{"compound": "La2LuScO6", "space_group": "P-6m2", "method": "r2SCAN+D3(BJ)-ATM", "unit cell volume (Z = 1) [Å³]": 192.1}
{"compound": "scheelite-type GdLiF4", "method": "RPBE", "unit cell volume [Å³]": 323.5, "number of atoms in the cell": 24}
{"compound": "Na6PdSc2O7 (sodium palladium scandium oxide)", "space_group": "P-1, triclinic", "method": "r2SCAN+rVV10", "conventional cell volume [Å³]": 204.2, "number of atoms in the cell": 16}
{"compound": "rhombohedral Sb2Se3", "method": "PBE+D3(BJ)", "unit cell volume (hexagonal axes, 15 atoms) [Å³]": 394.0}
{"compound": "Rb3CrH6 (rubidium chromium hydride)", "space_group": "Fm-3m, cubic", "method": "HSE", "volume of the conventional unit cell (Z = 4) [Å³]": 696.5, "volume per atom [Å³]": 17.41}
{"compound": "GaCsTeS", "space_group": "Cc, monoclinic", "method": "r²SCAN", "volume of the conventional unit cell (16 atoms) [Å³]": 597.6}
{"compound": "Cd2KCsSPo2", "space_group": "Cm, monoclinic", "method": "LDA", "unit-cell volume [Å³]": 483.8, "number of formula units Z": 2}
{"compound": "SrGa4O7 (strontium gallium oxide)", "space_group": "C2/c, monoclinic", "method": "r2SCAN+rVV10", "cell volume V (48 atoms) [Å³]": 675.8}
{"compound": "Ga3AlTeSe3", "space_group": "Cm", "method": "r2SCAN+D4", "unit-cell volume [Å³]": 844.2, "number of formula units Z": 4, "volume per atom [Å³]": 26.38}
{"compound": "Cd2TlRbK2Si2S8", "space_group": "P222, orthorhombic", "method": "SevenNet-l3i5+D3(BJ) (machine-learned potential)", "volume of the unit cell [Å³]": 389.5, "number of atoms in the cell": 16}
{"compound": "Sr2BiNbSe6", "space_group": "P4/mmm", "method": "MACE-MPA-0 (machine-learned potential)", "unit cell volume [Å³]": 308.6, "number of atoms in the cell": 10, "volume per atom [Å³]": 30.86}
{"compound": "MgZrN2 (magnesium zirconium nitride)", "space_group": "R-3m, rhombohedral", "method": "GGA-PBEsol", "cell volume (hexagonal axes) [Å³]": 135.8, "number of atoms in the cell": 12}
{"compound": "In4PAsSb2", "space_group": "Ama2", "method": "GGA-PBEsol", "unit cell volume [Å³]": 978.8, "number of atoms in the cell": 32}
{"compound": "PbGeSi2O8", "space_group": "P3m1, trigonal", "method": "MACE-MPA-0 (machine-learned potential)", "unit cell volume [Å³]": 255.7, "number of atoms in the cell": 12, "volume per atom [Å³]": 21.31}
{"compound": "KAgCl3 (potassium silver chloride)", "space_group": "C2/c, monoclinic", "method": "r²SCAN", "cell volume (20 atoms) [Å³]": 553.5}
{"compound": "rock-salt MgSe", "space_group": "Fm-3m, cubic", "method": "r²SCAN", "unit cell volume [Å³]": 163.9, "number of atoms in the cell": 8}